Ti incorporated on the Ta sublattice (Ti(Ta)) in weberite-type TaY3O7 in C222_1 (at the chemical potential limit most favorable to the defect) was studied in r2SCAN with HSE06 band edges (remark: further charges may be stable), where its formation energy with Fermi level in mid gap equals -0.38 eV.
Within r2SCAN with HSE06 band edges, a missing Ca atom (v(Ca)) in Ca3Ge2As4 in P2_1/c (4e site at (0.26, 0.06, 0.51), most favorable growth conditions for the defect) (remark: further charges may be stable) is found to have a formation energy with Fermi level in mid gap of 1.54 eV.
A Cu antisite on the In site (Cu(In)) in InCuSrS3 in P2_1/m (at the chemical potential limit most favorable to the defect) was studied in r2SCAN with HSE06 band edges (remark: further charges may be stable), where its formation energy with Fermi level in mid gap equals 0.38 eV.
F incorporated on the S sublattice (F(S)) in stannite-type SnHgCu2S4 (at the chemical potential limit most favorable to the defect) was studied in r2SCAN with HSE06 band edges (remark: further charges may be stable), where its formation energy with Fermi level in mid gap equals 0.99 eV.
Within r2SCAN with HSE06 band edges, Cl incorporated on the F sublattice (Cl(F)) in ZrF4 (zirconium fluoride) in P2_1/c (4e site at (0.14, 0.66, 0.52), most favorable growth conditions for the defect) (remark: further charges may be stable) is found to have a formation energy with Fermi level in mid gap of 0.76 eV.
Within r2SCAN with HSE06 band edges, a native Al interstitial (Al(i)) in scandium aluminate perovskite (at the chemical potential limit most favorable to the defect) (remark: further charges may be stable) is found to have a formation energy with Fermi level in mid gap of 3.21 eV.
Li incorporated on the Hg sublattice (Li(Hg)) in HgAg4Ge2S7 in Cc (at the chemical potential limit most favorable to the defect) was studied in r2SCAN with HSE06 band edges, where its formation energy with Fermi level in mid gap equals -0.03 eV.
Ni incorporated on the Mo sublattice (Ni(Mo)) in 2H-molybdenum disulphide (at the chemical potential limit most favorable to the defect) was studied in r2SCAN+rVV10 with HSE06 band edges, where its formation energy with Fermi level in mid gap equals 2.99 eV.
Within r2SCAN+rVV10 with HSE06 band edges, a Cu antisite on the Hg site (Cu(Hg)) in stannite HgCu2SiTe4 in I-42m (at the chemical potential limit most favorable to the defect) is found to have a formation energy with Fermi level in mid gap of 0.11 eV.
Within r2SCAN with HSE06 band edges, Tm on Sr's site in BaSrCu2Se2F2 in P4mm (in the growth that favours it most) is found to have a formation energy with Fermi level in mid gap of 1.98 eV.
As incorporated on the P sublattice (As(P)) in IrP2 (iridium diphosphide) in P2_1/c (4e site at (0.34, 0.62, 0.13), most favorable growth conditions for the defect) was studied in r2SCAN with HSE06 band edges, where its formation energy with Fermi level in mid gap equals 0.14 eV.
A native Sb interstitial (Sb(i)) in orthorhombic antimony triselenide in Pnma (at the chemical potential limit most favorable to the defect) was studied in r2SCAN+rVV10 with HSE06 band edges, where its formation energy with Fermi level in mid gap equals 1.37 eV.